Computed values

Calculations on a vacant F site (Va(F)) in hexagonal La(CO3)F (lanthanum fluorocarbonate) [P-62m] (site at 0 0 0, multiplicity 1, Wyckoff letter a) with r2SCAN with HSE06 band edges (remark: The perfect crystal gains by a distortion that a defect or a carrier set off in another calculation, so it is probably unstable at 0 K, and these numbers are for the undistorted form; From another starting structure this defect rearranged the whole cell, so a lower form exists, its energies are upper limits, and its levels may be wrong) yield a number of unpaired electrons (q = +1) of 0.00, a number of unpaired electrons (q = 0) of 1 and a number of unpaired electrons (q = -1) of 0.00.

With r²SCAN, we obtain for BaPdCuGa [R3m] a min. optical phonon freq. at Γ (imag. as negative) of 46.73 1/cm.

With DFT-LDA, we obtain for orthorhombic HfZrPd2 [Pmmm] (cell parameters taken from HfZrAu2) a N(E) within ~0.2 eV of EF of 1.007 states/eV per atom and an average Fermi velocity of 4.278 10⁵ m/s.

With r²SCAN, we obtain for xenotime-type lutetium phosphate an electric field gradient (EFG) Vzz at oxygen nuclei of 9.13 ×10²¹ V/m², an EFG asymmetry (O) of 0.19, an absolute value of eQV_zz/h at the oxygen nucleus of 5.65 MHz and a highest zero-field quadrupole resonance frequency of the O nuclei of 1.68 MHz.

Calculations on rhombohedral ScAuO2 [R-3m] with MACE-MPA-0+D3(BJ) (machine-learned potential) yield a min. optical phonon freq. at Γ (imag. as negative) of 105.9 1/cm.

Calculations on a vacant Te site (Va(Te)) in trigonal GST (defect at 2d (1/3, 2/3, 0.41), optimal synthesis conditions for its formation) with r2SCAN+rVV10 with HSE06 band edges (remark: further charges may be stable) yield a defect formation energy ΔHD,q (q = +2, EF = EV) of 0.92 eV, a defect formation energy ΔHD,q (q = +1, EF = EV) of 1.22 eV and a defect formation energy ΔHD,q (q = 0, EF = EV) of 1.11 eV.

With r²SCAN, we obtain for monoclinic NaCm2F9 [Cc] an energy above the ground-state hull of 0.0 meV/atom, an E_coh of 4.77 eV atom⁻¹, a density of 7.00 g cm⁻³, a net magnetic moment of 12 μB per formula unit and a formation enthalpy with spin-orbit coupling of -3.436 eV atom⁻¹.

With r2SCAN+rVV10, we obtain for YPt2(110) (Fd-3m) on Ar(110) (Fm-3m) (remark: this method failed a lab check: work of separation) an ideal work of separation of 0.15 J/m^2.

With GGA-PBEsol, we obtain for the (001) surface plane of monoclinic Ti4Zn2O [C2/m] a workfunction of 4.1 eV.

Calculations on monoclinic La8Co3Ag2 [P2/m] with r²SCAN yield a La 5d partial density of states at the Fermi level per eV per La atom of 0.92, a La 4f partial density of states at the Fermi level per eV per La atom of 0.084, a Co 3d partial density of states at the Fermi level per eV per Co atom of 0.37 and an Ag 4d partial density of states at the Fermi level per eV per Ag atom of 0.051.

With r2SCAN+rVV10 with HSE06 band edges, we obtain for the BaTiO3(100) (P4mm)/GeO2(100) (P42/mnm) interface a hole barrier from BaTiO3 into GeO2 of 0.84 eV and an electron barrier from GeO2 into BaTiO3 of 0.38 eV.

Calculations on rhombohedral Fe6CN [R-3] with r2SCAN + SOC yield a MAE density of 1.22 MJ/m³, a magnetocrystalline energy of 0.10 meV per magnetic atom, an anisotropy field of 1.5 T, a magnetic hardness parameter of 0.60, a theoretical (BH)_max of 837 kJ/m³ and a spin magnetisation of 2.05 T.